At the DFT-r2SCAN level, Sr2YNi9 (R-3m, no. 166) shows an E above hull of 84 meV per atom, a cohesive energy per atom of 4.21 eV per atom, a total density of states (TDOS) at EF of 0.62 per eV per atom, a γ_band of 17.5 mJ/(mol K²) and a density ρ of 7.36 g/cm³.
According to DFT-r2SCAN, Mg3Pd2Al (Fd-3m) has an E above hull of 0.0 meV per atom, a cohesive energy per atom of 3.47 eV per atom, a total density of states (TDOS) at EF of 0.40 per eV per atom, a γ_band of 5.70 mJ/(mol K²) and a density ρ of 5.01 g/cm³.
At the DFT-r2SCAN level, Ag2Al2Se3S (C2) shows a S_vib(50 K) of 53.6 J/(mol K), a S_vib(100 K) of 120.0 J/(mol K), a S_vib(200 K) of 220.0 J/(mol K), a S_vib(298 K) of 290.4 J/(mol K), a S_vib(600 K) of 422.4 J/(mol K) and a S_vib(1000 K) of 523.2 J/(mol K).
At the DFT-r2SCAN level, Sm2O2Te (I4/mmm, no. 139) shows a constant-volume heat capacity at 50 K of 36.5 J/(mol K), a constant-volume heat capacity at 100 K of 65.0 J/(mol K), a constant-volume heat capacity at 200 K of 94.5 J/(mol K), a constant-volume heat capacity at 298 K of 108.0 J/(mol K), a constant-volume heat capacity at 600 K of 120.0 J/(mol K) and a constant-volume heat capacity at 1000 K of 123.0 J/(mol K).
According to DFT-r2SCAN, Y4CoTe (Pnma, no. 62) has an E above hull of 46 meV per atom, a cohesive energy per atom of 4.45 eV per atom, a total density of states (TDOS) at EF of 0.49 per eV per atom, a γ_band of 6.96 mJ/(mol K²), a density ρ of 5.71 g/cm³ and a formation energy per atom including spin-orbit coupling of -0.536 eV per atom.
According to PBEsol+DMFT, FePtMn6 (P-6m2, no. 187) has an electronic specific heat coefficient of 40.216 mJ/(mol K²).
According to PBEsol+DMFT, Rh3Co3Al2 (Pm) has an electronic specific heat coefficient of 151.60 mJ/(mol K²).
According to DFT-r2SCAN, K3B6O10Br (R3m, no. 160) has a S_vib(50 K) of 32 J/(mol K), a S_vib(100 K) of 102 J/(mol K), a S_vib(200 K) of 224 J/(mol K), a S_vib(298 K) of 326 J/(mol K), a S_vib(600 K) of 570 J/(mol K) and a S_vib(1000 K) of 794 J/(mol K).
According to DFT-r2SCAN, Ba2ZrNbO6 (Fm-3m) has an αV/3 (300 K) of 6.727 10⁻⁶/K, a thermodynamic Grüneisen parameter γth at 300 K of 1.458, an isobaric heat capacity at 300 K of 209.6 J/(mol K) and a third-law entropy at 298.15 K of 231.8 J/(mol K).
According to PBEsol+DMFT, Ti2SnMoS8 (Pmm2, no. 25) has an electronic specific heat coefficient of 5.69 mJ/(mol K²).
According to DFT-r2SCAN, Sc8Ni2In (C2/m, no. 12) has an E above hull of 61 meV per atom, a cohesive energy per atom of 4.26 eV per atom, a total density of states (TDOS) at EF of 0.74 per eV per atom, a γ_band of 19.2 mJ/(mol K²) and a density ρ of 4.14 g/cm³.
According to r2SCAN+rVV10, Y6SbAs2Te3 (C2/m, no. 12) has an E above hull of 14 meV per atom, a cohesive energy per atom of 5.23 eV per atom, a total density of states (TDOS) at EF of 0.34 per eV per atom, a γ_band of 9.5 mJ/(mol K²), a density ρ of 5.96 g/cm³ and a formation energy per atom including spin-orbit coupling of -1.682 eV per atom.
According to DFT-r2SCAN, L12 Mn3Rh (Pm-3m) has an E above hull of 0.0 meV per atom, a cohesive energy per atom of 4.11 eV per atom, a total density of states (TDOS) at EF of 0.36 per eV per atom, a γ_band of 3.40 mJ/(mol K²) and a density ρ of 7.91 g/cm³.
At the DFT-r2SCAN level, amorphous Mo72Ti16Y12 (remark: a learned potential made the glass; some cells are partly ordered) shows a total density of states (TDOS) at EF of 0.92 per eV per atom and a noninteracting Sommerfeld coefficient of 2.6 ×10⁻⁴ k_B/K per atom.
According to r2SCAN, harmonic, Y4Zn3In (R-3m) has a r2SCAN vibrational entropy at 298 K of 336.8 J/(mol K), a r2SCAN frequency of the highest-lying Γ phonon before the LO-TO correction of 159 cm-1, a r2SCAN imaginary soft-mode frequency (most negative value, 0 if none) of 0 cm-1, a lowest zone-center optical phonon frequency from r2SCAN (imaginary modes shown as negative) of 78 cm-1, a first moment of the normalized r2SCAN phonon density of states of 113 cm-1 and an E_ZPE (r2SCAN) of 21.0 meV per atom.
According to DFT-r2SCAN, Hf6O (R-3, no. 148) has a constant-volume heat capacity at 50 K of 63.0 J/(mol K), a constant-volume heat capacity at 100 K of 119.0 J/(mol K), a constant-volume heat capacity at 200 K of 152.6 J/(mol K), a constant-volume heat capacity at 298 K of 163.8 J/(mol K), a constant-volume heat capacity at 600 K of 171.5 J/(mol K) and a constant-volume heat capacity at 1000 K of 173.6 J/(mol K).
According to PBEsol+DMFT, Cr2Co2C (C2/m) has an electronic specific heat coefficient of 27.505 mJ/(mol K²).
According to DFT-r2SCAN, Sr3Ga4Sn2 (C2/m) has an E above hull of 8 meV per atom, a cohesive energy per atom of 3.21 eV per atom, a total density of states (TDOS) at EF of 0.26 per eV per atom, a γ_band of 5.49 mJ/(mol K²), a density ρ of 5.19 g/cm³ and a formation energy per atom including spin-orbit coupling of -0.624 eV per atom.
At the DFT-r2SCAN level, Sc2RuCo (Fm-3m, no. 225) shows a wavenumber of the lowest-lying optical phonon at the Brillouin zone centre (negative if imaginary) of 182.8 cm-1, an αV/3 (300 K) of 8.650 10⁻⁶/K, a thermodynamic Grüneisen parameter γth at 300 K of 1.471, an isobaric heat capacity at 300 K of 94.96 J/(mol K) and a third-law entropy at 298.15 K of 116.96 J/(mol K).
At the DFT-r2SCAN level, TaMnFeIr (F-43m) shows an E above hull of 23 meV per atom, a cohesive energy per atom of 6.10 eV per atom, a total density of states (TDOS) at EF of 0.30 per eV per atom, a γ_band of 2.80 mJ/(mol K²), a density ρ of 14.11 g/cm³ and a formation energy per atom including spin-orbit coupling of -0.362 eV per atom.
Experimentally, Ni2B (I4/mcm) has a heat capacity of 63.6 J/(mol K) (298 K). According to r2SCAN, quasi-harmonic to first order, at constant pressure, with the electrons' part, if any, Ni2B (I4/mcm) has a r2SCAN isobaric heat capacity at 300 K of 64.2 J/(mol K).
At the r2SCAN+rVV10 level, SrYAgSe3 (P21/m, no. 11) shows a S_vib(50 K) of 34.2 J/(mol K), a S_vib(100 K) of 96.6 J/(mol K), a S_vib(200 K) of 185.4 J/(mol K), a S_vib(298 K) of 242.4 J/(mol K), a S_vib(600 K) of 345.0 J/(mol K) and a S_vib(1000 K) of 421.2 J/(mol K).
According to DFT-r2SCAN, MnRhPt6 (Fm-3m, no. 225) has an E above hull of 0.0 meV per atom, a cohesive energy per atom of 5.62 eV per atom, a total density of states (TDOS) at EF of 1.21 per eV per atom, a γ_band of 22.72 mJ/(mol K²), a density ρ of 18.45 g/cm³ and a formation energy per atom including spin-orbit coupling of -0.271 eV per atom.
At the DFT-r2SCAN level, La6Pd2N (P21/c, no. 14) shows an E above hull of 17 meV per atom, a cohesive energy per atom of 4.79 eV per atom, a total density of states (TDOS) at EF of 0.90 per eV per atom, a γ_band of 19.08 mJ/(mol K²) and a density ρ of 6.81 g/cm³.